First-principles data

r²SCAN+rVV10 with HSE06 band edges gives monolayer arsenene on Cu(100) (remark: this method failed a lab check: a barrier's change between two contacts, against spectra) an n-type Schottky barrier height of 0.707 eV and a p-type Schottky barrier height of 1.40 eV.